{"formula": "AgAlFBr3", "sg": "P1", "xc": "r²SCAN", "ρ [g/cm³]": 3.777, "nearest-neighbor distance averaged over all atoms [Å]": 2.141, "a-axis length [Å]": 5.175, "unit cell dimension b [Å]": 6.407, "c-axis lattice parameter [Å]": 6.498, "avg. 1NN shell distance (F site) [Å]": 1.675}
{"formula": "SbAsTe3", "sg": "C2/m", "xc": "r2SCAN+rVV10", "ρ [g/cm³]": 6.12, "ΔE vs. competing phases [meV per atom]": 19, "E_coh per atom [eV atom⁻¹]": 2.73}
{"formula": "Al3C", "sg": "R-3m", "xc": "r²SCAN", "ρ [g/cm³]": 2.90, "ΔE vs. competing phases [meV per atom]": 119, "E_coh per atom [eV atom⁻¹]": 4.62, "D(E_F) [per eV per atom]": 0.25}
{"formula": "Tm2Mo2C3", "sg": "C2/m", "xc": "r²SCAN", "ρ [g/cm³]": 9.40, "ΔE vs. competing phases [meV per atom]": -63, "D(E_F) [per eV per atom]": 0.22}
{"formula": "α-PbO2-type SnO2", "sg": "Pbcn", "xc": "r2SCAN+rVV10", "ρ [g/cm³]": 7.08, "E_coh per atom [eV atom⁻¹]": 4.99, "measured": "SnO2 (P42/mnm): density = 6.99 g/cm³; SnO2 (tetragonal, P42/mnm): cohesive energy = 1370 kJ/mol, or 4.733 eV per atom (atomization energy at 0 K)"}
{"formula": "amorphous P11Se82Si7", "xc": "r2SCAN+rVV10", "remark": "a learned potential made the glass", "mass density [g/cm³]": 3.886, "Young modulus [GPa]": 12.505, "average coordination number": 2.260, "avg. bond length [Å]": 2.323, "formation energy per atom (E_form) [eV atom⁻¹]": -0.029}
{"formula": "HgCd3S4", "sg": "P-43m", "xc": "r2SCAN+rVV10", "ρ [g/cm³]": 5.50, "ΔE vs. competing phases [meV per atom]": 15, "E_coh per atom [eV atom⁻¹]": 2.75}
{"formula": "NbGe5", "sg": "I4/mcm", "xc": "r²SCAN", "ρ [g/cm³]": 6.70, "ΔE vs. competing phases [meV per atom]": 237, "E_coh per atom [eV atom⁻¹]": 4.23, "D(E_F) [per eV per atom]": 0.37}
{"formula": "LiZnGeVN4", "sg": "I-4", "xc": "r2SCAN+rVV10", "ρ [g/cm³]": 4.74, "ΔE vs. competing phases [meV per atom]": 57, "E_coh per atom [eV atom⁻¹]": 4.61}
{"formula": "Pr4GaSe3", "sg": "R-3m", "xc": "r²SCAN", "ρ [g/cm³]": 6.46, "ΔE vs. competing phases [meV per atom]": 83, "D(E_F) [per eV per atom]": 0.46}
{"formula": "amorphous Ge37S39Sb24", "xc": "r2SCAN+rVV10", "remark": "a learned potential made the glass", "mass density [g/cm³]": 4.365, "Young modulus [GPa]": 33.959, "average coordination number": 3.007, "avg. bond length [Å]": 2.483, "formation energy per atom (E_form) [eV atom⁻¹]": -0.090}
{"formula": "Cd4Au4In3Sn", "sg": "P-43m", "xc": "r²SCAN", "ρ [g/cm³]": 10.12, "nearest-neighbor distance averaged over all atoms [Å]": 2.828, "a-axis length [Å]": 6.535, "average distance d_avg from Sn to the 4 nearest atoms [Å]": 2.826, "average distance d_avg from In to the 4 nearest atoms [Å]": 2.831}